DFT results

- YGaO3 [C2/c], holes: HSE06 + spin-orbit coupling S at carrier concentration 1e+18 cm⁻³ and T = 600 K 709 μV K⁻¹, S at carrier concentration 1e+19 cm⁻³ and T = 600 K 511 μV K⁻¹, S at carrier concentration 1e+20 cm⁻³ and T = 600 K 314 μV K⁻¹, S at carrier concentration 1e+21 cm⁻³ and T = 600 K 128 μV K⁻¹
- famatinite-type Cu₃AsSe₄: mBEEF average DOS within approximately ±0.2 eV of the Fermi level 0.228 states/eV per atom
- Ca₃Ag₂Au₄ [C2/m, No. 12]: r2SCAN unscreened intraband plasma energy 4.99 eV, smallest eigenvalue of the unscreened plasma frequency tensor 4.09 eV, lowest plasmon energy ħω_pl 8.40 eV, plasmonic figure of merit −ε′/ε″ at 633 nm 0.50, solar absorptance α_s (opaque) 37 %, visible light transmittance of a 10 nm film 37 %
- CrMnAlB₂ [Amm2, No. 38]: r2SCAN theoretical band gap 0.00 eV
- Cu₄AuZn₅ [P4/mmm, No. 123]: r2SCAN ω_p 8.43 eV, Fermi velocity v_F (rms) 12.4 ×10⁵ m/s, product of electrical resistivity ρ and carrier mean free path λ 8.83 ×10⁻¹⁶ Ω m², minimum plasma frequency 7.80 eV, ħω_p (max) 8.73 eV, ρ × λ (best axis) 8.12 ×10⁻¹⁶ Ω m²
- TiNi₅P [P4/mmm, No. 123]: r2SCAN NN Ni–P separation 2.23 angstrom, NN Ti–Ni separation 2.55 angstrom
- cotunnite-type magnesium hydride: r2SCAN theoretical direct band gap 4.066 eV
- Ba₅Au₂O₈ [I4/mmm, No. 139]: r2SCAN Fröhlich coupling constant α for electrons 2.59, polaron binding energy for electrons 99 meV, electron polaron mass 1.0 m_0, valence-band Fröhlich constant 4.54, hole polaron stabilization energy 180 meV, polaron effective mass m_p* (holes) 6.5 m_0
- Sr₂LaAgTe₄ [P2/m, No. 10]: r²SCAN+rVV10 number of electrons in occupied 4d states per Ag atom 10, occupied Ag 4d band centre relative to the VBM -3.20 eV, number of electrons in occupied 5d states per La atom 1.8, number of electrons in occupied 4f states per La atom 0.2, occupied La 4f band centre relative to the VBM -1.38 eV, number of electrons in occupied 5s states per Te atom 1.8
- Ba₂ZnO₃ [Pnma, No. 62]: HSE06 theoretical band gap 4.02 eV
- MgNi₂O₄ [I4₁/a, No. 88], (110)-oriented surface, terminated by Mg over O, from the bulk band edges: r2SCAN surface electron affinity χ 4.05 eV
- VPd₂Ag [P4/mmm, No. 123]: HSE06 (remark: without LO-TO splitting) top zone-centre optical mode 266 cm⁻¹